| Crystal | Symmetry | Method | Sizes of spin moments (with spin-orbit coupling, Np) [μB] | Net spin moment (with spin-orbit coupling) [μB per formula unit] |
|---|---|---|---|---|
| BaSr2Np3N8 | R3m | r²SCAN | 1.00 | 0.92 |